Within DFT (r2SCAN), LiPt₇ intermetallic (#225) is found to have a shear modulus G of 83.1 GPa, a Young modulus of 224 GPa, a Poisson coefficient of 0.35, a crystallographic density Dx of 19.3 g/cc, a bulk modulus of elasticity of 242 GPa and a universal elastic anisotropy index of 0.27.
K₃Sr₂RhO₆ (potassium strontium rhodium oxide) (#12) was studied in hybrid DFT (HSE06), where its theoretical electronic band gap equals 1.7 eV.
Within hybrid DFT (HSE06), Ba₂AgTaO₅ (barium silver tantalum oxide) (#123) is found to have a theoretical electronic band gap of 2.2 eV.
Zn vacancy in CuZn2GaS4 (I-42m) (in the growth that favours it most) was studied in r2SCAN with HSE06 band edges (remark: further charges may be stable), where its ΔHf (EF = E_VBM + Eg/2) equals 0.46 eV.
Cu₂NpCl₆ (copper neptunium chloride) (#14) was studied in r2SCAN+U+rVV10, where its width of the fully spin-polarized energy window below the VBM equals 0.19 eV and its energy separation between the spin-up and spin-down conduction band minima equals 0.55 eV.
O vacancy in scheelite-type CaMoO4 (I41/a) was studied in r2SCAN with HSE06 band edges (remark: further charges may be stable), where its ε(2+/+) − Ev equals 2.37 eV, its Ec − ε(2+/+) equals 2.51 eV, its ε(+/0) − Ev equals 3.68 eV and its Ec − ε(+/0) equals 1.20 eV.
Within r2SCAN+rVV10, Tm₃S₄ (thulium sulfide) (#65) is found to have a shear modulus G of 52 GPa and a Young modulus of 128 GPa.
MgCo₅Al₄ intermetallic (#123) was studied in DFT (r2SCAN), where its ρλ product along the least favorable axis equals 31.0 ×10⁻¹⁶ Ω m².
Measurements on WO3 (Pbcn) find a density of 7160 kg/m³ (orthorhombic, 298 K). Within DFT (r2SCAN), WO₃ (tungsten oxide) (#60) is found to have a crystallographic density Dx of 7.13 g/cc.
WTi₂Mo₂C₅ (tungsten titanium molybdenum carbide) (#160) (-2.4% biaxial strain in the (0001) plane) was studied in DFT (r2SCAN), where its cell length a equals 2.992 Å, its c-axis lattice parameter equals 38.71 Å, its crystallographic density Dx equals 8.825 g/cc, its mean nearest-neighbour (NN) spacing equals 2.149 Å, its shortest bond length from W to its first coordination sphere equals 2.144 Å and its first-shell W bond distance (max.) equals 2.167 Å.
Within DFT (r2SCAN), H as a dilute alloying solute in Zr₂AlC MAX phase (#194) is found to have a heat of solution of hydrogen on the carbon sublattice of 0.90 eV, a solution energy of H on the C site at saturation of 1.95 eV and a relaxation volume of H on the C site of -2.2 Å3.
Cr on Nb's site in Ba2LaNbO6 (C2/m) was studied in r2SCAN with HSE06 band edges, where its free-to-bound emission linewidth at 300 K (electron capture in charge state 0) equals 0.62 eV.
Experimentally, CuO (C2/c) has a formation enthalpy of -155.2 kJ/mol (monoclinic, 298 K). monoclinic CuO was studied in vdW-DF-cx, where its ΔEf equals -0.6 eV per atom.
Within DFT (PBEsol), ZnSe (zinc selenide) (+1.5% uniaxial strain along [110]) is found to have a minimum optical phonon frequency ω_min at the Γ point (imaginary modes negative) of 205.4 cm-1.
The (110) surface of MgF₂ (magnesium fluoride) (#205) (F termination above Mg₂F₂) was studied in DFT (r2SCAN), where its surface energy γ equals 0.9 J/m^2.
BaSn₂O₃ (barium tin oxide) (#15) (at 2 GPa) was studied in hybrid DFT (HSE06), where its photon energy at which the absorption coefficient reaches 10 μm⁻¹ equals 2.415 eV, its R(589 nm) equals 21.58 %, its refractive index at 589 nm equals 2.732, its extinction coefficient κ (λ = 589 nm) equals 0.081, its refractive index at 193 nm equals 1.923 and its extinction coefficient κ (λ = 193 nm) equals 1.131.